Computed values

According to PBEsol+DMFT, YFe2P2 (I4/mmm) has an electronic heat capacity coefficient γ of 6.890 mJ/(mol K²). According to PBEsol+DMFT, V4Fe5Al (P4/mmm) has an electronic heat capacity coefficient γ of 82.96 mJ/(mol K²). According to PBEsol+DMFT, PtZrVTe6 (Cm) has an electronic heat capacity coefficient γ of 80.235 mJ/(mol K²). At the PBEsol+DMFT level, TaNi2B2 (I4/mmm, No. 139) shows an electronic heat capacity coefficient γ of 8.675 mJ/(mol K²). According to PBEsol+DMFT, Ba2Ni2SnSbGe4 (Amm2, No. 38) (using the Ba2Pt2SnSbGe4 cell parameters) has an electronic heat capacity coefficient γ of 10.80 mJ/(mol K²). According to PBEsol+DMFT, ScVSb (I4/mmm) has an electronic heat capacity coefficient γ of 8.865 mJ/(mol K²). At the PBEsol+DMFT level, L12 Fe3Ge shows an electronic heat capacity coefficient γ of 114.04 mJ/(mol K²). At the PBEsol+DMFT level, Ba2CuO3 (Immm, No. 71) shows an electronic heat capacity coefficient γ of 1.974 mJ/(mol K²). At the PBEsol+DMFT level, Hf2NbC3 (C2/m, No. 12) shows an electronic heat capacity coefficient γ of 3.822 mJ/(mol K²). At the PBEsol+DMFT level, TiReFe4 (F-43m, No. 216) shows an electronic heat capacity coefficient γ of 71.64 mJ/(mol K²). According to PBEsol+DMFT, TiMoCo4Ag2 (P-4m2, No. 115) has an electronic heat capacity coefficient γ of 8.240 mJ/(mol K²). According to PBEsol+DMFT, Ta2Fe3Ga (10-10) (P63/mmc, No. 194) (slab thickness = 4.2 Å) has an electronic heat capacity coefficient γ of 91.14 mJ/(mol K²).